First-principles data

compound & symmetry & method & calculated density [g/cc] \\
\hline
orthorhombic U₃Ni₅Al₁₉ & Cmcm, orthorhombic & r²SCAN & 5.80 \\